[DFT-r2SCAN] Rh5AgIn4 [P4/mmm, no. 123]: ⟨V_Bader⟩(Rh) = 17.6 Å³, ⟨V_Bader⟩(Ag) = 15.9 Å³, ⟨V_Bader⟩(In) = 14.7 Å³
[DFT-r2SCAN] Ba8Ca3Nb5O24 [I4/mmm, no. 139]: ⟨V_Bader⟩(Ba) = 23.0 Å³, ⟨V_Bader⟩(Ca) = 10.7 Å³, ⟨V_Bader⟩(Nb) = 8.9 Å³, ⟨V_Bader⟩(O) = 14.0 Å³
[DFT-r2SCAN] Ca4RuZn [C2/c]: ⟨V_Bader⟩(Ca) = 19.2 Å³, ⟨V_Bader⟩(Ru) = 44.0 Å³, ⟨V_Bader⟩(Zn) = 54.7 Å³
[DFT-r2SCAN] TaNiB [Pnma, no. 62]: ⟨V_Bader⟩(Ta) = 12.1 Å³, ⟨V_Bader⟩(Ni) = 10.7 Å³, ⟨V_Bader⟩(B) = 9.8 Å³
[DFT-r2SCAN] YFe6Ga6 [Immm, no. 71]: ⟨V_Bader⟩(Y) = 14.3 Å³, ⟨V_Bader⟩(Fe) = 12.8 Å³, ⟨V_Bader⟩(Ga) = 15.6 Å³
[DFT-r2SCAN] La6InBi [P4/mmm, no. 123]: ⟨V_Bader⟩(La) = 29.7 Å³, ⟨V_Bader⟩(In) = 41.1 Å³, ⟨V_Bader⟩(Bi) = 42.7 Å³
[DFT-r2SCAN] Ti3RuTe6 [R-3]: ⟨V_Bader⟩(Ti) = 11.2 Å³, ⟨V_Bader⟩(Ru) = 17.5 Å³, ⟨V_Bader⟩(Te) = 32.2 Å³
[DFT-r2SCAN] NdNi2Ge2 [I4/mmm, no. 139]: ⟨V_Bader⟩(Nd) = 19.0 Å³, ⟨V_Bader⟩(Ni) = 13.9 Å³, ⟨V_Bader⟩(Ge) = 18.2 Å³
[r2SCAN+rVV10] Ba3Sn2N2 [P21/m]: ⟨V_Bader⟩(Ba) = 28.8 Å³, ⟨V_Bader⟩(Sn) = 37.9 Å³, ⟨V_Bader⟩(N) = 18.9 Å³
[DFT-r2SCAN] SrLu2F8 [C2/m, no. 12]: ⟨V_Bader⟩(Sr) = 16.3 Å³, ⟨V_Bader⟩(Lu) = 11.1 Å³, ⟨V_Bader⟩(F) = 12.7 Å³
[r2SCAN+rVV10] Cs4Sc3NpSe8 [R-3m, no. 166]: ⟨V_Bader⟩(Cs) = 35.5 Å³, ⟨V_Bader⟩(Sc) = 11.3 Å³, ⟨V_Bader⟩(Np) = 21.6 Å³, ⟨V_Bader⟩(Se) = 35.4 Å³
[DFT-r2SCAN] MgPd7Te2 [I4/mmm]: ⟨V_Bader⟩(Mg) = 5.4 Å³, ⟨V_Bader⟩(Pd) = 18.6 Å³, ⟨V_Bader⟩(Te) = 21.5 Å³